DFT results

At the r²SCAN level, Mg6CaBa (space group Amm2) shows a magnitude of CQ(Ca) of 1.14 MHz and a highest pure quadrupole resonance frequency of calcium of 0.242 MHz. At the r²SCAN level, Sr2Ir(OH)8 (space group P21/c) shows a computed lowest direct bandgap of 0.77 eV and a computed electronic band gap Eg with SOC included of 0.74 eV. According to r2SCAN with HSE06 band edges, an arsenic-on-aluminum antisite defect (AsAl) in Al2Ca3As4 (space group C2/c) (growth conditions giving the lowest defect formation energy) (remark: further charges may be stable) has a ΔHf (EF = E_VBM + Eg/2) of 1.19 eV. According to r2SCAN+U, VSrSi2O6 (space group C2/c) (temp. 300 K) has a third-order force as a percentage of the second-order force for classical thermal displacements of 14, a percentage share of four-phonon interactions in the scattering of heat-conducting phonons of 8 and a coherence contribution to lattice thermal conductivity in percent of 6. According to r2SCAN+rVV10 with HSE06 band edges, P-3m1 Pd3P2S8(0001) on Fd-3m Si(111) has a ΔEv (film relative to the substrate) of -1.42 eV and a ΔEc (film relative to the substrate) of -0.01 eV. At the r²SCAN level, Zr2CaBaO6 (space group Imm2) shows a minimum zirconium–oxygen bond distance d_min of 2.08 Å, a minimum calcium–oxygen bond distance d_min of 2.44 Å and a minimum barium–oxygen bond distance d_min of 2.58 Å. At the r2SCAN+rVV10 with HSE06 band edges level, the orthorhombic La3TaO7 (001)/cubic AlP (110) interface shows a ΔEv (film relative to the substrate) of -2.56 eV and a ΔEc (film relative to the substrate) of 0.11 eV. According to r²SCAN, ScZrMnNi3 (space group R3m) has an electric field gradient Vzz at Sc of 0.64 ×10²¹ V/m², an asymmetry parameter of the electric field gradient at Sc of 0.00, a magnitude of CQ(Sc) of 3.41 MHz, a highest pure quadrupole resonance frequency of scandium of 0.730 MHz, an electric field gradient Vzz at Zr of 1.83 ×10²¹ V/m² and an asymmetry parameter of the electric field gradient at Zr of 0.00.